Computed values

formula; space group; case; theory; remark; result
largely disordered Cu3La on top of amorphous ZrO2, with 7 interfacial O atoms per nm²; -; -; DFT-r2SCAN; "a learned potential made the glass; this method failed its lab check"; effective work function 3.769 eV
molybdenum(IV) selenide (MoSe2); C2/m, no. 12; pressure: 2 GPa; r²SCAN+rVV10; -; volume 20.0 Å³ per atom
BiNi2Te2 (bismuth nickel telluride); P63/mmc, no. 194; -; r²SCAN+rVV10; -; "barrier to sliding 6.23 meV/Å²; barrier to sliding, at the harder gap if there are two 6.23 meV/Å²"
intermetallic Sc2CoNi2; Immm, no. 71; -; DFT-r2SCAN; -; "states at the Fermi level per eV per atom of its element (Sc 3d) 0.65; states at the Fermi level per eV per atom of its element (Co 3d) 0.51; states at the Fermi level per eV per atom of its element (Ni 3d) 0.28"
Sr2RhTiO6 (strontium rhodium titanium oxide); C2/m, no. 12; -; DFT-r2SCAN; -; magnon bandwidth 250 meV
Ba3GaS4Br; Pnma; (011) surface, ending in Br over Ba; r²SCAN+rVV10; -; outer atoms move out from slab middle (Br) 0.10 Å
La5BiSb4; Immm; -; r²SCAN+rVV10; -; theoretical band gap 0.00 eV
Sc3Ru3SiP2; P-62m; -; DFT-r2SCAN; -; "mean Bader charge (Sc) 1.62 e; mean Bader charge (Ru) -0.78 e; mean Bader charge (Si) 0.27 e; mean Bader charge (P) -1.39 e"
doubly ordered perovskite NaYNiWO6; -; -; r²SCAN+U; -; "elastic constant (C11) 241 GPa; elastic constant (C12) 112 GPa; elastic constant (C13) 97.7 GPa; elastic constant (C22) 248 GPa; elastic constant (C23) 102 GPa; elastic constant (C33) 240 GPa"
C8H20AsLiO4; C2/c; at 6 GPa; HSE06+D3(BJ); -; largest spin moment on one atom 0.769 μB
intermetallic CaY2In9; P4/mmm, no. 123; -; DFT-r2SCAN; -; resistivity times mean free path along worst axis 13.1 ×10⁻¹⁶ Ω m²
Ti2ZrMoSe8; -; sheet; r²SCAN+D3(BJ)-ATM; -; work function 5.59 eV